Simulation summary

Crystal	Symmetry	Functional	Bulk resistivity times mean free path along the axis where the product is largest [×10⁻¹⁶ Ω m²]
Mg3Pd2	R-3	r²SCAN	14.4
BaAg6In6	Immm, no. 71	r²SCAN	23.6
YSc4As5	Immm	r²SCAN	60.9
Co5RhAl6	Cmmm, no. 65	r²SCAN	34.2